First-principles data

A 2D sheet of ordered GeS1.5Te0.5 was studied in r²SCAN+rVV10 (remark: doubtful: it includes the strain energy of another functional's geometry), where its formation energy equals -0.14 eV per atom. K2CeCu2Se4 [C2/m] was studied in r²SCAN+rVV10, where its electron mass (along b) equals 8.7 m_e. YbIn2O(BO3)2 [C2] was studied in r²SCAN, where its sizes of spin moments (with spin-orbit coupling, Yb) equals 0.29 μB and its net spin moment (with spin-orbit coupling) equals 0.28 μB per formula unit. Within r²SCAN, Bi2GaAlO6 [P21/c] is found to have a shear modulus of 89.1 GPa, a Young's modulus of 231 GPa, a Poisson ratio of 0.30, a density of 9.02 g/cm³, a hydrostatic bulk modulus of 187 GPa and a universal anisotropy index of 0.31. Within r²SCAN + SOC, TaSbF10 [P-1] is found to have a r2SCAN gap with the coupling of 5.94 eV. ZrI2Br [Cmcm] was studied in r²SCAN+rVV10, where its quadrupole coupling size (I) equals 281 MHz, its highest NQR line (I) equals 75.3 MHz, its field gradient Vzz (Br) equals -9.74 ×10²¹ V/m², its field gradient's asymmetry (Br) equals 0.67, its quadrupole coupling size (Br) equals 72.7 MHz and its highest NQR line (Br) equals 39.0 MHz. CeRh4Zn3 [R-3m] was studied in r²SCAN, where its magnetic moment equals 0.00 μB per atom. Zr2Ni2Cu [C2/c] was studied in EAM (force field), where its bulk modulus equals 133 GPa. Within r²SCAN, Cd substituting for In in Ni3AuInBi [P3m1] (1 in 6) is found to have a density of states within about 0.4 eV of the Fermi level of 0.567 states/eV per atom. La2YP2 [P4/mbm] was studied in r²SCAN+rVV10, where its bulk modulus equals 74 GPa. Ba3Pd6Sb2As [P-3m1] was studied in r²SCAN+rVV10, where its states at the Fermi level equals 0.51 per eV per atom. CsIF6 [R-3] was studied in r²SCAN, where its volume equals 18.9 Å³ per atom. Within DFT-LDA, Tl4MnSnF12 [R-3m] is found to have a magnetic moment of 0.17 μB per atom. A N atom occupying a S lattice site (N_S) in tetragonal Al2S3 (Wyck. 16h, x/a = 0, y/b = 0.01, z/c = 0.75) was studied in r²SCAN with HSE06 band edges (remark: further charges may be stable), where its zero phonon line (electron capture at charge 0) equals 1.85 eV, its relaxation energy (electron capture at charge 0) equals 0.93 eV, its mean phonon energy (electron capture at charge 0) equals 41 meV, its lower bound on the Huang Rhys factor (electron capture at charge 0) equals 22.7, its classical barrier to nonradiative capture (electron capture at charge 0) equals 0.23 eV and its emission peak if radiative (electron capture at charge 0) equals 0.92 eV. Within r²SCAN, against HSE06's band edges, a vanadium atom occupying a Ge lattice site in Cu2GeO3 [Cc] is found to have a defect's donor level, below the conduction-band bottom of 0.60 eV and a defect's deepest level, from the nearer band edge of 0.60 eV. I-42d MgGeP2(001) on F-43m CuBr(100) was studied in r²SCAN+rVV10, where its shortest distance across equals 2.16 Å. Within r²SCAN, YAu2(SO4)4 [C2/m] is found to have a field gradient Vzz (Y) of 1.31 ×10²¹ V/m², a field gradient's asymmetry (Y) of 0.59, a field gradient Vzz (S) of 2.72 ×10²¹ V/m², a field gradient's asymmetry (S) of 0.40, a quadrupole coupling size (S) of 4.56 MHz and a highest NQR line (S) of 2.34 MHz. Within r²SCAN, VFe2Pt8 [C2/m] is found to have a shear modulus of 86.7 GPa, a Young's modulus of 232 GPa, a Poisson ratio of 0.34, a density of 17.7 g/cm³, a hydrostatic bulk modulus of 235 GPa and a universal anisotropy index of 0.61. Cd(H2PO3)2·H2O [P-1] was studied in r²SCAN+rVV10, where its gap slope with pressure equals 44.4 meV/GPa, its calculated gap slope with log volume equals -1.47 eV, its calculated least direct gap slope with log volume equals -1.09 eV and its hydrostatic bulk modulus equals 33.0 GPa. Within r²SCAN+rVV10, I4/m Ga2Te5(101) on R-3m RbPrSe2(10-14) is found to have a work of separation of 0.349 J/m², a shortest distance across of 2.46 Å and an interface dipole of 0.721 eV. Within r²SCAN, Hf2S (10-11) [P6_3/mmc] (top layer HfS, then Hf) is found to have a surface energy of 2.02 J/m². Within r²SCAN, a-Fe0.42Co0.34B0.24 (remark: a learned potential made the glass) is found to have a density of 7.70 g/cm³. Mn2CoSn [Imm2] was studied in PBEsol+DMFT at 600 K with a fixed double counting, where its magnetic ions' share of the states at the poorer edge of the gap by DMFT, taken as 0 if there is no gap or a wide band sets it equals 0.00 % and its mean lasting moment of the Mn atoms by DMFT equals 3.32 μB. Within r²SCAN+D3(BJ), monoclinic AlNbO4 (uniaxially strained by -0.75% along [010]) is found to have a hole mass (harmonic mean over directions) of 2.885 m_e, an energy relative to the unstrained cell of 0.603 meV/atom and a uniaxial stress, positive in tension of -2.211 GPa. Ba vacancy in BaSb2Se4 [P21/c] (site 4e at 0.16 0.19 0.11, in the growth that favours it most) was studied in r²SCAN+rVV10 with HSE06 band edges, where its formation energy with Fermi level at valence band top (charge +2) equals 0.93 eV, its formation energy with Fermi level at valence band top (charge +1) equals 1.84 eV, its formation energy with Fermi level at valence band top (charge 0) equals 1.04 eV and its formation energy with Fermi level at valence band top (charge -2) equals 1.82 eV. Mg2SiGeN4 [Pc] was studied in LMBJ, where its hole mass (harmonic mean over directions) equals 1.998 m_e. Fe4RhGe [P4/mmm] was studied in r²SCAN, where its formation energy equals -0.06 eV per atom. Within r²SCAN and r²SCAN+rVV10, Te2SO7 [Pmn2_1] (remark: signs depend on the cell's orientation) is found to have a Pockels coefficient (r33) of -11.4 pm/V, a Pockels coefficient (r23) of -6.80 pm/V, a Pockels coefficient (r13) of -4.45 pm/V, a Pockels coefficient (r42) of -3.35 pm/V and a Pockels coefficient (r51) of 1.15 pm/V. A S-on-As antisite defect (S_As) in InAsS4 [I-4] was studied in r²SCAN+rVV10 with HSE06 band edges, where its unpaired electrons (charge +1) equals 0.00, its unpaired electrons (charge 0) equals 1 and its unpaired electrons (charge -1) equals 0.00. Within r²SCAN+U, FeInIrO6 [P-31c] is found to have an electron effective mass of 1.20 electron masses. Within r²SCAN+rVV10 shifted to the HSE06 gap, C12H14Cl2N2Sn [P21/c] is found to have a refractive index at 589 nm (at 47° from a) of 1.70, a refractive index at 589 nm (along b) of 1.92 and a refractive index at 589 nm (at 40° from c) of 1.93. Within r²SCAN+U, BaNiMo2O8 [R-3] (at 600 K) is found to have a frequency below which heat is carried in 100 nm grains (50%) of 50 cm-1 and a frequency below which heat is carried in 100 nm grains (90%) of 319 cm-1.